First-principles data

TaVFe2Sb2 (Pm)
functional: r²SCAN
density of states effective mass for electrons: 0.30 mₑ
effective DOS Nc (T = 300 K): 4.1e+18 per cm³
separation between the lowest conduction band and the next one of the same spin: 0.11 eV
energy offset to the CBM of the other spin channel: 0.60 eV
mh*: 1.1 mₑ
density-of-states mass md* for holes: 1.2 mₑ